Computed values

a (101)-oriented Ag9Cu surface [P4/m] (6.8 Å film) was studied in HSE06, where its calculated band gap equals 0.00 eV.

ZrWO4 [I4_1/amd] was studied in PBEsol, where its density equals 9.143 g/cm³, its mean distance to the nearest neighbour equals 2.130 Å, its lattice constant a equals 4.945 Å, its lattice constant c equals 10.07 Å and its mean distance from the Zr site to its 8 nearest neighbours equals 2.193 Å.

The (001) surface of Sr2MgReO6 [I4/m] (ending in Sr2O2 over MgReO4) was studied in r2SCAN, where its work function equals 2.37 eV.

Within r2SCAN, ZrTaCN [R3m] is found to have a states at Fermi level with spin-orbit coupling of 0.29 per eV per atom and a cohesive energy with spin-orbit coupling of 7.61 eV/atom.

rhombohedral Ga2O3(01-12) deposited on orthorhombic Si2N2O(110) was studied in r2SCAN+rVV10 with HSE06 band edges, where its valence offset (film less substrate) equals -1.05 eV and its conduction offset (film less substrate) equals -3.07 eV.

NbMo4Co [F-43m] was studied in HSE06 (remark: not the ground state), where its density of states within about 0.2 eV of the Fermi level equals 0.515 states/eV per atom, its spin polarisation near the Fermi level equals 3.80 % and its largest spin moment on one atom equals 2.599 μB.

TiTaN [P3m1] was studied in r2SCAN, where its shear modulus equals 133 GPa, its Young's modulus equals 339 GPa, its Poisson ratio equals 0.27, its density equals 10.5 g/cm³, its hydrostatic bulk modulus equals 249 GPa and its universal anisotropy index equals 0.67.

Ca6YSe8 [Fm-3m] was studied in r2SCAN+rVV10, where its states at the Fermi level per eV per atom of its element (Ca 3d) equals 0.060, its states at the Fermi level per eV per atom of its element (Y 4d) equals 0.037 and its states at the Fermi level per eV per atom of its element (Se 4p) equals 0.84.

MgZnSe2 [Pmc21] was studied in r2SCAN and r2SCAN+rVV10, where its electronic permittivity equals 5.16, its ionic permittivity equals 2.74, its refractive index equals 2.27, its birefringence equals 0.032, its reflectance below the gap equals 0.151 and its electronic polarisability equals 13.5 Å³ per formula unit.

Within PET-MAD-S 1.6 (machine-learned potential), TaAsP [P2/c] (remark: without LO-TO splitting) is found to have a top optical phonon of 387 cm⁻¹.

Rh2Te2BrCl [Cm] was studied in HSE06, where its calculated band gap equals 1.50 eV.

Y3NiPt2Pb3 [P-62m] was studied in r2SCAN, where its electrons per atom (filled shells, Pb 6s) equals 1.5, its band centre from the Fermi level (filled shells, Pb 6s) equals -9.23 eV, its electrons per atom (filled shells, Pb 6p) equals 2.9 and its band centre from the Fermi level (filled shells, Pb 6p) equals -3.03 eV.